| compound | space group | case | functional | magnetic moment per atom [μB/atom] |
|---|---|---|---|---|
| SrAg2MnBr8 | #10 | - | r²SCAN+U+rVV10 | 0.25 |
| BNH3F3 | #8 | - | r²SCAN+rVV10 | 0.00 |
| BaU2N4 | #227 | - | DFT (r2SCAN) | 0.29 |
| CoGeF4 | #15 | at a pressure of 3 GPa | DFT (PBEsol) | 0.50 |
| Ni3Ag2IrCu9 | #8 | - | HISS | 0.21 |
| C32H36Al2Cl2CrN2S2 | #2 | - | r²SCAN+rVV10 | 0.05 |
| SrCa15Al24O52 | #160 | - | DFT (r2SCAN) | 0.00 |
| K4NaPu3O12 | #229 | - | DFT (r2SCAN) | 0.15 |